Calculated properties

DFT-r2SCAN run on TiPdPtZn in I-4m2 finished: V_zz(Zn) = -0.17 ×10²¹ V/m², asymmetry parameter of the electric field gradient at Zn = 0.00, magnitude of e²qQ/h at the Zn site = 0.494 MHz, highest Zn NQR frequency = 0.148 MHz
r2SCAN + SOC run on MgZn3F8 in Cm, electron transport finished: S (900 K, doping 1e+18 cm⁻³) = -554 μV/K, S (900 K, doping 1e+19 cm⁻³) = -357 μV/K, S (900 K, doping 1e+20 cm⁻³) = -172 μV/K